Calculated properties

With r2SCAN, we obtain for Zn4In2O7 [P6_3/mmc] a unit cell volume of 328.1 Å³ and a number of atoms in the cell of 26.
Calculations on PdTe [R-3m] with r2SCAN+rVV10 yield a unit cell volume (hexagonal axes) of 284.2 Å³, a number of atoms in the cell of 12 and a volume per atom of 23.68 Å³.
With PBEsol, we obtain for AgGaSTe [R3m] a unit cell volume (hexagonal axes, Z = 3) of 245.4 Å³.
Calculations on B3N2P [I-4m2] with AM05 yield a volume of the conventional unit cell of 91.00 Å³ and a number of atoms in the cell of 12.
With rVV10, we obtain for ScTaO4 [P2/m] a unit-cell volume of 80.32 Å³ and a number of formula units Z of 1.
With PBE, we obtain for FeCoB2 [Pmn2_1] a cell volume V (8 atoms) of 62.92 Å³ and a volume per atom of 7.865 Å³.
With PBE, we obtain for YLuV2O8 [I-4m2] a unit cell volume (24 atoms) of 318.2 Å³.
Calculations on BaAg2AlSe4 [I222] with r2SCAN+rVV10 yield a unit cell volume of 406.4 Å³ and a number of formula units Z of 2.
With HSE06, we obtain for BiAlWO6 [P312] a cell volume of 110.1 Å³, a number of formula units Z of 1 and a volume per atom of 12.23 Å³.
With HSE06+D3, we obtain for In2GaAsS3 [P3m1] a volume of the unit cell of 159.7 Å³, a number of formula units Z of 1 and a volume per atom of 22.82 Å³.
Calculations on NbO(AsO4) [P4/n] with r2SCAN yield a unit cell volume of 176.3 Å³ and a number of formula units Z of 2.
Calculations on MoWS2Se2 [Cm] with r2SCAN+rVV10 yield a volume of the unit cell of 232.8 Å³ and a number of formula units Z of 2.